crystal & space group & theory & volume of the unit cell [Å³] & number of formula units Z \\
\hline
NbTaRuC & P$\bar{6}$m2 & HSE06 & 108.8 & 2 \\